Compound & Symmetry & Method & Remark & Result \\
\hline
alpha-AlAsO$_{4}$ & - & DFT (r2SCAN) & signs depend on the cell's orientation & Pockels coefficient (r11) -0.61 pm/V; Pockels coefficient (r41) -0.19 pm/V \\
CaAl2Se4 & I-4 & hybrid DFT (HSE06) & - & elastic Debye temperature 201.1 K \\